Calculated properties

| compound | space group | method | result |
|---|---|---|---|
| Y3BO6 | Pnma, #62 | r²SCAN | unit-cell volume 523.6 Å³; number of atoms in the cell 40; volume per atom 13.09 Å³ |
| MoSc4N4 | I4/mmm, #139 | r²SCAN | unit-cell volume (18 atoms) 219.1 Å³ |
| MgZn2-type Zn2Ti | - | PBEsol | unit-cell volume (12 atoms) 173.2 Å³ |
| Li6AsSb | P-6m2, #187 | PET-OMat-S (machine-learned potential) | unit-cell volume (8 atoms) 143.7 Å³ |
| Ir3Nb2Ta | P4/mmm, #123 | r²SCAN | unit-cell volume (6 atoms) 95.04 Å³ |
| TiGa2ZnN4 | Pmn21, #31 | HSE06 | unit-cell volume (16 atoms) 187.2 Å³ |
| strontianite (SrCO3) | - | MACE-MPA-0 (machine-learned potential) | unit-cell volume (Z = 4) 269.4 Å³ |
| cubic SnNb3 | - | r²SCAN | unit-cell volume 149.0 Å³; number of formula units Z 2 |
| Cd2PbRb2Se4 | C2/m, #12 | r²SCAN | unit-cell volume (18 atoms) 569.2 Å³ |
| Ga4AlInN2As4 | P1 | r²SCAN | unit-cell volume (12 atoms) 228.8 Å³ |
| HgS | P63mc, #186 | Stillinger-Weber (force field) | unit-cell volume 201.1 Å³; number of formula units Z 4; volume per atom 25.13 Å³ |
| ZnAg2Sr | R3m, #160 | HSE06 | unit-cell volume (hexagonal axes) 303.2 Å³; number of atoms in the cell 12 |
| VTa3Sb12O32 | P1, #1 | r²SCAN | unit-cell volume 631.2 Å³; number of atoms in the cell 48 |
| AlLaBaO4 | P212121, #19 | r²SCAN | unit-cell volume (Z = 4) 418.3 Å³; volume per atom 14.94 Å³ |
| BiSbO3 | P4/nmm, #129 | r²SCAN+D4 | unit-cell volume (Z = 2) 157.7 Å³ |
| Ba3(BO3)P | P63/mmc | r²SCAN | unit-cell volume 358.7 Å³; number of formula units Z 2 |
| GaIn3N4 | Cm, #8 | r²SCAN | unit-cell volume (16 atoms) 231.5 Å³ |
| Mn4V3BaO12 | P1, #1 | PBE+U | unit-cell volume (20 atoms) 231.0 Å³; volume per atom 11.55 Å³ |
| L12 Au3Pd | - | vdW-DF3-opt2 | unit-cell volume (4 atoms) 67.16 Å³ |
| Mg2Zn3SeSTe3 | C2221 | PET-OMAD-S+D3(BJ) (machine-learned potential) | unit-cell volume (40 atoms) 1031 Å³; volume per atom 25.77 Å³ |
| KFe3F9 | Amm2 | r²SCAN+U | unit-cell volume (26 atoms) 386.6 Å³ |
| CuAgCl2 | R-3m, #166 | PBEsol | unit-cell volume (hexagonal axes) 212.9 Å³; number of formula units Z 3 |
| Fe2NaF6 | C2/m, #12 | PBE | unit-cell volume (Z = 2) 247.0 Å³ |
| SnIrTe4 | P2/m, #10 | r²SCAN+D3(BJ)-ATM | unit-cell volume 164.0 Å³; number of formula units Z 1 |